Simulation summary

Task: estimate the r²SCAN+rVV10 result for As2Se2S (P-1).
Answer: C11 127 GPa, C12 14.0 GPa, C13 8.6 GPa, C22 30.9 GPa, C23 6.8 GPa and C33 18.7 GPa

Task: estimate the DFT (r2SCAN) result for the Y-Co-Ru-Al compound Y2CoRuAl (Imm2).
Answer: shear modulus G 36.6 GPa, modulus of elasticity in tension 97.3 GPa, transverse contraction ratio 0.33, crystal density 6.21 g/cm³, bulk modulus under hydrostatic loading 92.7 GPa and A^U 0.42

Q: What does DFT (r2SCAN) give for ordered BaGa0.25Al0.75 (Pmm2)?
A: The gallium site moment is 0.06 μ_B.

Task: estimate the r²SCAN+DMFT at 600 K with a fixed double counting result for η-Ni6Mo6C.
Answer: magnetic-ion contribution to the states at the poorer edge of the DMFT gap (0 if there is no gap or a wide band sets it) 0.00 %